{"compound": "tetragonal Rb2Cu2HfSe4", "space_group": "P4_2/mcm, #132", "method": "r²SCAN", "unit cell volume [Å³]": 485.1, "number of formula units Z": 2}
{"compound": "cubic AuRh7", "space_group": "Fm-3m, #225", "method": "r2SCAN+rVV10", "volume of the unit cell [Å³]": 448.5, "number of formula units Z": 4}
{"compound": "fluorite-type PbF2", "method": "LDA", "cell volume V (12 atoms) [Å³]": 192.7, "volume per atom [Å³]": 16.05}
{"compound": "rhombohedral SrCeN2", "space_group": "R-3m, #166", "method": "r2SCAN+D3(BJ)", "cell volume V (hexagonal axes) [Å³]": 203.4, "number of formula units Z": 3, "volume per atom [Å³]": 16.95}